Compound & Symmetry & System & Method & Result \\
\hline
TiV2Cr & P4/mmm, #123 & - & r²SCAN & magnetisation 0.35 T; spin polarisation at Fermi level 19 % \\
film of MgCu2(100) on Pd3S(110) & - & - & r2SCAN+rVV10 & work of separation 3.22 J/m²; shortest distance across 2.21 Å; contact potential -0.71 eV \\
Sc6Ni2Ge & Immm, #71 & - & r²SCAN & interband ε2 (0.5 eV) 69; interband ε2 (0.75 eV) 46; interband ε2 (1 eV) 36; interband ε2 (1.25 eV) 29; interband ε2 (1.5 eV) 23; interband ε2 (2 eV) 18 \\
HfTi2NbN4 & P3m1, #156 & - & GGA-PBEsol & lowest optical phonon at the zone centre (negative if imaginary) 111.6 cm⁻¹; resistivity from phonons at 300 K (in the basal plane) 82.56 μΩ cm; resistivity from phonons at 300 K (along c) 19.32 μΩ cm; electron-phonon coupling constant λ 0.610; electrons' mean free path at 300 K 3.495 nm \\
MgCdTe2 & Pmn2_1, #31 & temp. 300 K & r2SCAN+rVV10 & lattice thermal conductivity 4.2 W/(m K); isotopically pure lattice thermal conductivity 4.3 W/(m K); lattice thermal conductivity in 100 nm grains 2.2 W/(m K); lattice thermal diffusivity 3.6 mm²/s; isochoric heat capacity 1.17 MJ/(m³ K); heat capacity weighted anharmonic linewidth percent of frequency 1.5 \\
In6AlGaP8 & Amm2, #38 & - & B1WC & calculated smallest direct gap 1.787 eV \\
Nb1.5Ta0.5O5 & C2/c, #15 & random alloy & HSE & calculated band gap 4.18 eV \\
NaTeI4 & I-4m2, #119 & - & r2SCAN+rVV10 & mean Bader basin volume (Na) 9.5 Å³; mean Bader basin volume (Te) 26.7 Å³; mean Bader basin volume (I) 48.9 Å³ \\
NiCr2GeO6 & R3 & - & HSE & electronic permittivity 4.72; refractive index 2.17; birefringence 0.012; reflectance below the gap 0.137; electronic polarisability 12.8 Å³ per formula unit \\
Rb6Zn2O5 & C2/m, #12 & - & r²SCAN & energy above hull 8 meV/atom; cohesive energy 3.03 eV/atom; density 4.15 g/cm³ \\
YMn2CmO3Se2 & C222, #21 & - & r²SCAN & volume 17.3 Å³ per atom \\
Ba4B2ON4 & Cmce & - & HSE & calculated least direct gap 4.21 eV \\